First-principles data

Within DFT (r2SCAN), MoVN₂ [No. 194] is found to have a magnitude of the Mo quadrupole coupling constant of 0.169 MHz, a highest NQR transition frequency for Mo of 0.046 MHz, an EFG Vzz (N) of 0.15 ×10²¹ V/m², an asymmetry parameter of the electric field gradient at N of 0.56, a magnitude of the N quadrupole coupling constant of 0.076 MHz and a highest NQR transition frequency for N of 0.067 MHz.

Ni₅TiP [No. 123] was studied in HISS, where its mean atomic volume equals 11 Å^3/atom.

Mg4Te5O3 [R3] was studied in rMS-RPBEl (remark: doubtful: the cell and its end members may not have kept one structure), where its ΔH_mix relative to MgO₂ (Pa-3) and MgTe₂ (Pa-3) equals 88.93 meV per atom.

Holes in Zr3N4 [Fd-3m] was studied in r2SCAN + spin-orbit coupling (remark: The undoped crystal's own electrons and holes change the coefficient by 10 μV/K or more up to 10¹⁸ per cm³ at 900 K, and the second set's often at heavier doping and lower temperature too. Those values hang on the gap, and on giving electrons and holes the same relaxation time. r2SCAN usually makes a gap too narrow. HSE06 gives these bands a gap of 1.59 eV), where its Seebeck coefficient α for a doping density of 1e+18/cm³ at room temperature equals 622 uV/K, its Seebeck coefficient α for a doping density of 1e+19/cm³ at room temperature equals 424 uV/K, its Seebeck coefficient α for a doping density of 1e+20/cm³ at room temperature equals 232 uV/K and its Seebeck coefficient α for a doping density of 1e+21/cm³ at room temperature equals 84 uV/K.

Within r2SCAN with HSE06 band edges, Te_Sb in HoLi₃Sb₂ [No. 164] (defect formation energy minimized over growth conditions) is found to have a formation energy (EF = Eg/2) of 0.26 eV.

ZnWO4 [P2/c] was studied in r2SCAN+U, where its dimensionless Fröhlich parameter α (electrons) equals 2.74, its large electron polaron binding energy equals 192.3 meV, its large-polaron mass m_pol (electrons) equals 2.703 m₀, its ε∞ (polaron model input) equals 4.84, its ε_static (polaron model input) equals 17.8 and its average LO phonon energy equals 67 meV.

PtHf₆C₄ [No. 63] was studied in Boltzmann equation in r2SCAN+rVV10 (remark: without scattering by electrons; metallic, and in good metals electrons carry most of the heat; the lattice part leaves out scattering by electrons, so may be too high), where its lattice thermal conductivity anisotropy ratio κ_max/κ_min at room temperature (BTE, r2SCAN) equals 2.45, its lowest directional κL at room temperature (r2SCAN, phonon BTE) equals 9.04 W m-1 K-1 and its isotropically averaged lattice contribution to the thermal conductivity at room temperature (vdW-corrected r2SCAN) equals 14.9 W m-1 K-1.

NaLiInBr3 [P21/m] was studied in r2SCAN+rVV10 shifted to the HSE06 gap, where its n(0) equals 1.92, its ε_inf equals 3.69, its index of refraction at 589 nm equals 2.00, its birefringence in the long-wavelength limit equals 0.046, its birefringence value (Δn) at λ = 589 nm equals 0.059 and its Vd equals 17.

Within hybrid DFT (HSE06), Sr substituting for Ba in Ba2CaAl2P4 [C2/m] (8.33% Sr) is found to have a calculated widest DOS gap near the Fermi level EF of 1.045 eV and a calculated energy gap between occupied and unoccupied states of 1.045 eV.

Within DFT (r2SCAN), a (100)-oriented NiMoSi surface [No. 62] (film thickness 8.9 Å) is found to have a work function Φ of 4.8 eV.

Pd₃Co [No. 139] was studied in DFT (r2SCAN), where its nearest-neighbour bond length d(Co–Pd) equals 2.70 Å and its closest Pd–Pd contact distance equals 2.70 Å.

ordered BaIn₀.₅Ga₁.₅ [No. 69] was studied in DFT (r2SCAN), where its avg. Im ε_inter for λ from 800 to 2500 nm equals 22.